| compound | symmetry | theory | unit-cell volume (Z = 3) [Å³] |
|---|---|---|---|
| TeCl2F2 | P-3, no. 147 | r²SCAN+D4 | 359.1 |